Task: estimate the DFT-PBE result for MnS (space group Cmc21).
Answer: unit-cell volume (Z = 4) 165.6 Å³ and volume per atom 20.70 Å³

Task: estimate the MACE-MPA-0 (machine-learned potential) result for AlGa3O6 (space group Cm).
Answer: unit-cell volume 213.2 Å³ and number of formula units Z 2

Task: estimate the r²SCAN+D3(BJ)-ATM+SOC result for YMgGe (space group P6$_{3}$/mmc).
Answer: unit-cell volume 127.5 Å³ and number of atoms in the cell 6

Task: estimate the PET-OMat-S (machine-learned potential) result for Rh$_{8}$Ni (space group I4/mmm).
Answer: unit-cell volume (18 atoms) 247.4 Å³